1. orthorhombic perovskite caesium calcium iodide: r²SCAN+rVV10 cell volume 891.4 Å³, number of atoms in the cell 20
2. Sn11AlCo12Zr2 [P-6m2]: PBE cell volume 415.2 Å³, number of formula units Z 1
3. Ti3As2S6 [R-3m]: r²SCAN+rVV10 cell volume (hexagonal axes, Z = 6) 1327 Å³
4. CrAlFeCoTb4O12 [P-1]: r²SCAN+rVV10 cell volume (20 atoms) 212.6 Å³
5. Ga2CuTi [Cmcm]: LDA cell volume 225.5 Å³, number of formula units Z 4
6. GeSiS4 [I-4]: r2SCAN cell volume 278.2 Å³, number of atoms in the cell 12
7. PtAgTe4 [P-3m1]: r²SCAN+rVV10 cell volume (6 atoms) 150.7 Å³, volume per atom 25.12 Å³
8. NiBaAs [P6_3/mmc]: r2SCAN cell volume 286.9 Å³, number of atoms in the cell 12
9. NiCo [Pnma]: PET-OMat-S (machine-learned potential) cell volume 86.22 Å³, number of formula units Z 4
10. alpha-manganese sulphate: CHGNet 0.3.0 (machine-learned potential) cell volume 303.1 Å³, number of atoms in the cell 24
11. Ti8N5 [P-4m2]: r2SCAN cell volume (Z = 1) 150.7 Å³
12. AuW5 [Cmmm]: EAM (force field) cell volume 197.9 Å³, number of formula units Z 2, volume per atom 16.49 Å³
13. RbKMnO4 [Pnma]: r²SCAN+U cell volume (28 atoms) 482.2 Å³
14. Ca6HfS8 [Fm-3m]: PET-OMAD-S (machine-learned potential) cell volume (60 atoms) 1396 Å³
15. ZnTe (zinc telluride): PET-MAD-S 1.6+D3(BJ) (machine-learned potential) cell volume (Z = 4) 223.8 Å³
16. AgPtZn2 [P4/mmm]: PBEsol cell volume (4 atoms) 58.49 Å³